Simulation summary

Task: estimate the r2SCAN+U result for CrZnBi2O6 [No. 1].
Answer: number of 3d electrons per chromium atom in filled states 3.9, Cr 3d-band center vs. VBM (occupied states) -3.29 eV, number of 2p electrons per oxygen atom in filled states 5.0 and O 2p-band center vs. VBM (occupied states) -3.31 eV

Task: estimate the r2SCAN result for SrSiF [No. 166] (remark: without LO-TO splitting).
Answer: highest Γ-point phonon frequency 410 1/cm

Task: estimate the r2SCAN+rVV10 result for U2CeK3Te6 [No. 12].
Answer: hole effective mass along the a axis 2.0 m₀ and b-axis hole effective mass 4.4 m₀

Q: What does r2SCAN+rVV10 give for MnNa6Te4 [No. 186]?
A: The convex hull distance ΔE_hull is 6 meV atom⁻¹, the atomization energy per atom is 2.86 eV atom⁻¹, the density is 3.54 g/cm³ and the SOC-corrected formation energy is -1.012 eV atom⁻¹.

Q: What does vdW-DF-C09 give for YGe2 [C2/m]?
A: The density of states within about 0.4 eV of the Fermi energy is 0.442 states/eV per atom.

Task: estimate the r2SCAN+rVV10 result for Bi4Sc2Sr3 [No. 12].
Answer: minimum scandium–bismuth bond distance d_min 2.86 Å and minimum strontium–bismuth bond distance d_min 3.32 Å

Task: estimate the r2SCAN+rVV10 result for Bi2SnTe [No. 129].
Answer: minimum tin–tellurium bond distance d_min 3.00 Å and shortest Bi–Bi bond length 3.09 Å

Task: estimate the r2SCAN result for a neutral C vacancy in Y3InC [Pm-3m] (C-rich).
Answer: formation energy E_f 1.65 eV